Calculated properties

TmFe4Ge2 (space group P42/mnm) was studied in r2SCAN, where its volume equals 15 Å³ per atom.
Mg3Ag5 (space group Cmmm, no. 65) was studied in r2SCAN, where its volume equals 18 Å³ per atom.
Within r2SCAN, antiperovskite Sc3AlC is found to have a volume of 18 Å³ per atom.
Within r2SCAN, Sr4TeSI2 (space group P2/m) is found to have a volume of 35 Å³ per atom.
Within HISS+SOC, Hf3CO2 (space group Immm, no. 71) (ε_biax = -1% in the (001) plane) is found to have a volume of 12 Å³ per atom.
Within r2SCAN, W3MnB4 (space group Pmm2) is found to have a volume of 10 Å³ per atom.
Within AM05+U, CaNiO3 (space group Pm-3m) is found to have a volume of 10 Å³ per atom.
Within MACE-MPA-0 (machine-learned potential), Hf2RuSi2 (space group P4/mbm, no. 127) is found to have a volume of 16 Å³ per atom.